La₂Zr₂O₅Te₂ in I4/mmm was studied in r2SCAN+rVV10, where its average electron effective mass equals 0.83 m_e.
cobalt(II) perchlorate in R-3 was studied in r2SCAN+rVV10, where its electron density-of-states effective mass equals 12 m_e, its effective density of states for electrons at room temperature equals 9.9e+20 cm⁻³, its separation between the lowest conduction band and the next one of the same spin equals 1.09 eV, its ΔE from CBM to opposite-spin CBM equals 2.90 eV, its mh* equals 11 m_e and its density-of-states mass md* for holes equals 13 m_e.